Calculated properties

When Hf$_{2}$InPd$_{3}$ in Cmmm, orthorhombic is calculated with r2SCAN, the cell volume (12 atoms) is 217.6 Å³. We ran MACE-MPA-0 (machine-learned potential) on Mn2Fe2Ge2N in C2/m and found that its cell volume (Z = 2) is 161.1 Å³. We ran EAM (force field) on CuMo5 in Cmmm and found that its cell volume is 183.8 Å³ and its number of formula units Z is 2. We ran r2SCAN on SrPtSi in P21/c and found that its cell volume (Z = 4) is 275.8 Å³ and its volume per atom is 22.98 Å³.